DFT results

| Formula | Symmetry | Case | Functional | Result |
|---|---|---|---|---|
| CsFeUSe3 | Cmcm | - | r2SCAN+rVV10 | calculated whole band gap of the insulating spin 2.44 eV |
| Sc₂IrCu | P4/mmm | - | r2SCAN | states at the Fermi level 0.54 per eV per atom |
| ZnNiAl₄O₈ | R3m | - | r2SCAN+U | rms displacement at 298 K (Zn, c) 0.067 Å; rms displacement at 298 K (Zn, perpendicular to c) 0.065 Å; rms displacement at 298 K (Ni, c) 0.064 Å; rms displacement at 298 K (Ni, perpendicular to c) 0.071 Å; rms displacement at 298 K (Al, c) 0.061 Å; rms displacement at 298 K (Al, perpendicular to c) 0.060 Å |
| 1T-TiSe₂ | - | - | r2SCAN+rVV10 | interband ε2 (3 eV) 6.7; interband ε2 (5 eV) 7.8 |
| Ag₂CuBrCl₃ | R-3m | - | HSE06 | calculated band gap 0.37 eV |
| Eu₂BiInO₇ | Imma | - | r2SCAN | formation energy -2.22 eV/atom |
| BaAgSi₆ | P4/mmm | - | PBEsol | density 4.503 g/cm³; mean distance to the nearest neighbour 2.565 Å; lattice constant a 4.712 Å; lattice constant c 6.871 Å; mean distance from the Si site to its 5 nearest neighbours 2.549 Å |
| KLi₅F₆ | C2/m | - | HSEsol | electron effective mass 0.73 m_e |
| SrLaNiO₄ | Cmcm | - | r2SCAN+U | magnetisation 0.13 T; spin polarisation at Fermi level 100 % |
| Sr₃Ga₂ | C2/c | - | r2SCAN | volume 32.6 Å³/atom |
| Li₂In₂TeS₃ | C2 | - | r2SCAN+rVV10 | electron density of states mass 0.30 m_e; effective density of conduction states at 300 K 4.1e+18 per cm³; distance to the next conduction band 1.01 eV; hole mass 0.92 m_e; hole density of states mass 1.4 m_e; effective density of valence states at 300 K 4.1e+19 per cm³ |
| NbRh₃Bi₁₂ | R-3 | - | r2SCAN | volume 29.6 Å³/atom |
| Na2Mn3O7 | P-1 | - | Boltzmann equation in r2SCAN+U | share of the lattice thermal conductivity that is tunnelling between modes at 300 K by the Boltzmann equation in r2SCAN+U 6.61 %; mean width of the phonons, as a share of their frequency, at 300 K by the Boltzmann equation in r2SCAN+U 1.46 % |
| ordered BaSe₀.₅S₀.₅ | Pmmn | temperature: 300 K | r2SCAN+rVV10 | frequency below which heat is carried in 100 nm grains (50%) 57 cm-1; frequency below which heat is carried in 100 nm grains (90%) 100 cm-1 |
| Ag₄Zn₂F₉ | C2/c | - | HSE06 | calculated gap of one spin 3.51 eV |
| CoPt₂ | I4/mmm | (110)-oriented surface, 3.8-Å-thick slab | PBEsol+DMFT | largest lasting moment of a d shell in the paramagnet 1.882 μB; largest instantaneous moment of a d shell 2.026 μB |
| Ag2ZrI8 | C2/m | - | r2SCAN+rVV10 | energy above hull 60 meV/atom; cohesive energy 2.70 eV/atom; density 4.95 g/cm³; formation energy with spin-orbit coupling -0.509 eV/atom |
| Cu3AsSe4 | I-42m | +0.5% biaxial strain in the (110) plane | WC | density of states within about 0.2 eV of the Fermi level 0.352 states/eV per atom |
| Nb₆Mn₆ZnGaSi₄ | P3 | (2-1-11)-oriented surface | r2SCAN | surface energy 2.36 J/m2 |
| NaC₂O₃N₂H₃ | P2₁/m | - | r2SCAN | bulk modulus 32 GPa |
| RbMo₃Te₃ | P6₃/m | - | r2SCAN+rVV10 | elastic constant (C11) 39.9 GPa; elastic constant (C12) 16.9 GPa; elastic constant (C13) 16.4 GPa; elastic constant (C33) 183 GPa; elastic constant (C44) 20.7 GPa |
| Hf₆Co₅Cu | Immm | - | r2SCAN + SOC | magnetic anisotropy constant 0.14 MJ/m³; magnetic anisotropy energy 0.034 meV per magnetic atom; magnetic anisotropy field 1.4 T; magnetic hardness parameter 1.65; bound on the energy product 13 kJ/m³; spin magnetisation 0.26 T |
| Al₆N₂P₃As | P3m1 | +2% (0001) biaxial strain | r2SCAN | energy relative to the unstrained cell 8.181 meV/atom; mean in-plane stress, positive in tension 3.781 GPa |
| Hf6ON | P-31c | - | r2SCAN | permittivity at 633 nm (ε1) 5.5; permittivity at 633 nm (ε2) 17 |